Simulation summary

DFT-r2SCAN gives V3BC (space group Cmcm, no. 63) a cell volume of 201.0 Å³ and a number of formula units Z of 4.

DFT-PBEsol predicts that MgCdZnSe2S (space group C2, no. 5) has a conventional cell volume of 582.0 Å³ and a number of atoms in the cell of 24.

r2SCAN+rVV10 gives Tl7RuP8O16F16 (space group C2/m) a unit-cell volume (Z = 2) of 1522 Å³ and a volume per atom of 15.85 Å³.

r2SCAN+D3(BJ) gives β-ZrSi (space group Cmcm, no. 63) a volume of the unit cell (8 atoms) of 138.8 Å³.

DFT (LDA) predicts that Nb2MnFeIr2Al2 (space group P-4m2, no. 115) has a cell volume V (Z = 1) of 108.8 Å³ and a volume per atom of 13.60 Å³.

DFT-r2SCAN predicts that AgHg2AsBr2 (space group I-42d, no. 122) has a volume of the unit cell (24 atoms) of 741.6 Å³ and a volume per atom of 30.90 Å³.

DFT-r2SCAN predicts that Sr2NbMoO6 (space group P-1, no. 2) has a volume of the conventional unit cell (10 atoms) of 129.8 Å³ and a volume per atom of 12.98 Å³.

rVV10 gives CaGe2AsP (space group P2/m, no. 10) a cell volume (Z = 2) of 229.3 Å³.

DFT-r2SCAN predicts that half-Heusler MgCuBi (space group F-43m, no. 216) has a cell volume (Z = 4) of 257.3 Å³.

r2SCAN+D3(BJ)-ATM predicts that vacancy-ordered double perovskite Cs2PtBr6 (space group Fm-3m, no. 225) has a cell volume V of 1217 Å³ and a number of atoms in the cell of 36.

LAK gives Li9NS3 (space group Pm-3m, no. 221) a cell volume V of 166.7 Å³ and a number of atoms in the cell of 13.

DFT-PBEsol gives CrCo4Rh4 (space group Cm, no. 8) (remark: doubtful) a conventional cell volume of 214.8 Å³ and a number of formula units Z of 2.